Computed values

PBEsol gives CsNa$_{2}$Bi (Pmmn) a cell volume V of 319.3 Å³ and a number of formula units Z of 2.
r2SCAN predicts that Ba$_{3}$Y$_{4}$O$_{9}$ (R32) has a cell volume V (hexagonal axes) of 818.9 Å³ and a number of formula units Z of 3.
r2SCAN gives Heusler Co2MnSb (Fm-3m) a cell volume V of 213.1 Å³ and a number of formula units Z of 4.
r2SCAN gives Zr3NbC4 (Pm-3m) a cell volume (8 atoms) of 100.5 Å³ and a volume per atom of 12.56 Å³.
HSEsol gives TaNb$_{2}$Au$_{6}$Ga$_{3}$ (Cmmm) a unit cell volume (24 atoms) of 397.2 Å³.
MACE-MPA-0 (machine-learned potential) predicts that La$_{2}$Fe$_{4}$RhB$_{4}$ (Fmmm) has a volume of the unit cell (Z = 4) of 566.6 Å³ and a volume per atom of 12.88 Å³.
r²SCAN+U predicts that BaV$_{10}$O$_{15}$ (Cmce) has a conventional cell volume (Z = 4) of 1124 Å³.
HISS gives Ta$_{2}$IrCo$_{5}$ (Amm2) a cell volume of 192.3 Å³ and a number of formula units Z of 2.
HSE06 gives AgGeON (Pmc2$_{1}$) a conventional cell volume of 121.0 Å³ and a number of atoms in the cell of 8.
PBE gives Sn$_{4}$Ge$_{3}$C (P-43m) a unit cell volume (Z = 1) of 208.9 Å³ and a volume per atom of 26.12 Å³.
r²SCAN+rVV10 gives Cu$_{3}$Si (Pm-3m) a unit-cell volume (4 atoms) of 46.05 Å³.
r2SCAN gives Na$_{3}$BO$_{3}$ (P6$_{3}$/m) a unit-cell volume (14 atoms) of 167.9 Å³ and a volume per atom of 11.99 Å³.
r2SCAN predicts that TiMoCu$_{4}$Ag$_{2}$ (P-4m2) has a cell volume of 117.2 Å³, a number of atoms in the cell of 8 and a volume per atom of 14.65 Å³.
PBEsol predicts that Ta7Fe (I4/mmm) has a unit cell volume of 266.4 Å³ and a number of atoms in the cell of 16.
PW91 predicts that marcasite FeTe2 (Pnnm) has a volume of the unit cell of 127.8 Å³ and a number of atoms in the cell of 6.
MACE-MPA-0 (machine-learned potential) predicts that La4PdCuO8 (C2/m) has a unit cell volume (Z = 2) of 432.9 Å³.